Computed values

crystal, symmetry, case, theory, remark, result
SbAs3P12, "R3m, No. 160", -, rev-vdW-DF2, -, electronic DOS in a window of about ±0.4 eV centered on the Fermi energy 0.210 states/eV per atom; ΔE_mix vs. R3m AsP3 and R3m SbP3 3.971 meV atom⁻¹
Hf3Zr2CN4, "I4mm, No. 107", "Si substituting for C, substitution level 1/5", PBEsol, -, electronic DOS in a window of about ±0.4 eV centered on the Fermi energy 0.277 states/eV per atom
Ca2PtAu, Fm-3m, "neutral Au-on-Pt antisite, 32-atom cell", PBEsol, -, electronic DOS in a window of about ±0.4 eV centered on the Fermi energy 0.466 states/eV per atom
TiTaNb2C3, "R3m, No. 160", "neutral Ta-on-Ti antisite defect, 28-atom simulation cell", PBEsol, -, electronic DOS in a window of about ±0.4 eV centered on the Fermi energy 0.464 states/eV per atom
β-WP2, -, -, r2SCAN-L, -, electronic DOS in a window of about ±0.4 eV centered on the Fermi energy 0.182 states/eV per atom
ZrNbNiP, "P2_1/m, No. 11", -, BEEF-vdW, -, electronic DOS in a window of about ±0.4 eV centered on the Fermi energy 0.756 states/eV per atom
Mg3Si2, P4/mbm, "Ge substituting for Si, 1 in 16", r2SCAN+SOC, -, electronic DOS in a window of about ±0.4 eV centered on the Fermi energy 0.263 states/eV per atom
PtPd2Te6, "P-3m1, No. 164", "neutral C interstitial defect, 36-atom simulation cell", rev-vdW-DF2, -, electronic DOS in a window of about ±0.4 eV centered on the Fermi energy 0.429 states/eV per atom
Sr2IrCu3Ga4, "P-4m2, No. 115", -, HISS, -, electronic DOS in a window of about ±0.4 eV centered on the Fermi energy 0.378 states/eV per atom
CaLa2CoO6, "R-3, No. 148", "neutral La vacancy defect, 30-atom simulation cell", r2SCAN+rVV10, "doubtful: the run may have ended in a false, metastable or unconverged electronic or spin state", electronic DOS in a window of about ±0.4 eV centered on the Fermi energy 0.311 states/eV per atom; spin polarization P close to the Fermi level -98.31 %; largest local spin magnetic moment μ_spin 1.450 μB
La2Ag3Al, "Fmmm, No. 69", shear strain of +2.25% between the [001] and [010] directions, r²SCAN, -, electronic DOS in a window of about ±0.4 eV centered on the Fermi energy 0.757 states/eV per atom; E(ε) − E(0) 0.983 meV atom⁻¹; shear stress 0.575 GPa
HfNbTi2O8, "Immm, No. 71", "neutral Hf-on-Ti antisite defect, 36-atom simulation cell", r2SCAN+rVV10, -, electronic DOS in a window of about ±0.4 eV centered on the Fermi energy 0.281 states/eV per atom; spin polarization P close to the Fermi level 64.02 %; total spin magnetic moment of the cell 2.976 μB; largest local spin magnetic moment μ_spin 0.376 μB
VMo2TaSe8, "P3m1, No. 156", "+1.5% strain along the [11-20] axis, no transverse cell relaxation", LDA, -, electronic DOS in a window of about ±0.4 eV centered on the Fermi energy 0.329 states/eV per atom; spin polarization P close to the Fermi level -9.96 %; largest local spin magnetic moment μ_spin 0.883 μB
W5SiN6, "P3m1, No. 156", -, SCAN, -, electronic DOS in a window of about ±0.4 eV centered on the Fermi energy 0.481 states/eV per atom
Pd5Au2Cu, "I4/mmm, No. 139", "neutral Cu-on-Au antisite defect, 32-atom simulation cell", SOGGA, -, electronic DOS in a window of about ±0.4 eV centered on the Fermi energy 1.122 states/eV per atom
Ta2MoAlN2, "P4/nmm, No. 129", "neutral Al vacancy defect, 48-atom simulation cell", PBEsol, -, electronic DOS in a window of about ±0.4 eV centered on the Fermi energy 0.292 states/eV per atom
PuRu2, "P6_3/mmc, No. 194", -, PBEsol, -, electronic DOS in a window of about ±0.4 eV centered on the Fermi energy 2.234 states/eV per atom; spin polarization P close to the Fermi level 56.86 %; largest local spin magnetic moment μ_spin 4.725 μB
L10 ZnPt, "P4/mmm, No. 123", at the lattice parameters of MnPt, LDA, -, electronic DOS in a window of about ±0.4 eV centered on the Fermi energy 0.262 states/eV per atom
WSi4C5, R3m, "neutral W interstitial, 40-atom cell", r²SCAN, -, electronic DOS in a window of about ±0.4 eV centered on the Fermi energy 0.150 states/eV per atom
MgCdGe2Bi3As, "P1, No. 1", -, LDA, -, electronic DOS in a window of about ±0.4 eV centered on the Fermi energy 0.111 states/eV per atom; ΔE_mix vs. I-4 MgCdGe2As4 and I-4 MgCdGe2Bi4 9.818 meV atom⁻¹
Zr4Sn, "Imma, No. 74", "Y substituting for Zr (11-fold site), with 12.5% yttrium", r²SCAN, -, electronic DOS in a window of about ±0.4 eV centered on the Fermi energy 1.053 states/eV per atom
Ni2CuAuSe8, C2/m, -, OFR2, -, electronic DOS in a window of about ±0.4 eV centered on the Fermi energy 0.486 states/eV per atom
ZrRhGa, P-62m, -, AM05, doubtful: the cell's symmetry or starting geometry may have kept it from a lower structure, electronic DOS in a window of about ±0.4 eV centered on the Fermi energy 0.590 states/eV per atom
NbMo2, "P-3m1, No. 164", -, r2SCAN+SOC, -, electronic DOS in a window of about ±0.4 eV centered on the Fermi energy 0.524 states/eV per atom
ZrIr5P, "P4/mmm, No. 123", -, r2SCAN+SOC, -, electronic DOS in a window of about ±0.4 eV centered on the Fermi energy 0.551 states/eV per atom
CuCd6InO8, "P-42m, No. 111", "neutral Li interstitial defect, 32-atom simulation cell", PBEsol, -, electronic DOS in a window of about ±0.4 eV centered on the Fermi energy 0.138 states/eV per atom; total spin magnetic moment of the cell 0.000 μB; largest local spin magnetic moment μ_spin 0.000 μB
HfTiN2, "R3m, No. 160", "neutral B interstitial defect, 28-atom simulation cell", r²SCAN, -, electronic DOS in a window of about ±0.4 eV centered on the Fermi energy 0.369 states/eV per atom
D019 WIr3, -, "Ni substituting for W, substitution level 1/6", r²SCAN, -, electronic DOS in a window of about ±0.4 eV centered on the Fermi energy 0.549 states/eV per atom; spin polarization P close to the Fermi level -10.36 %; total spin magnetic moment of the cell 1.925 μB; largest local spin magnetic moment μ_spin 1.121 μB
Ir4Ni5, "I4/mmm, No. 139", -, AM05, -, electronic DOS in a window of about ±0.4 eV centered on the Fermi energy 1.491 states/eV per atom
Pt4CoNi, "P4/nmm, No. 129", 2:2 superlattice, LDA, -, electronic DOS in a window of about ±0.4 eV centered on the Fermi energy 1.298 states/eV per atom; spin polarization P close to the Fermi level -26.41 %; G_Hill 104.1 GPa; E_VRH 277.6 GPa; largest local spin magnetic moment μ_spin 1.907 μB; local orbital moment on the most magnetic species 0.039 μB
CoNi2Cu3Al6, "Cmmm, No. 65", "Cd substituting for Al (8-fold site), with 4.17% cadmium", HSE06, -, electronic DOS in a window of about ±0.4 eV centered on the Fermi energy 0.212 states/eV per atom; spin polarization P close to the Fermi level -7.94 %; total spin magnetic moment of the cell 4.262 μB; largest local spin magnetic moment μ_spin 1.368 μB
YAuAgAl, "Imm2, No. 44", -, HSE06, -, electronic DOS in a window of about ±0.4 eV centered on the Fermi energy 0.319 states/eV per atom